Simulation summary

Calculations on chalcopyrite GaAgSe2 [I-42d] with DFT (r2SCAN) yield a unit cell volume (Z = 4) of 397.7 Å³.

With PET-OMATPES (a learned potential that was trained on r²SCAN), at its own relaxed structure and not DFT's, we obtain for MoSi2-type CuHf2 [I4/mmm] a unit cell volume (Z = 2) of 110.7 Å³.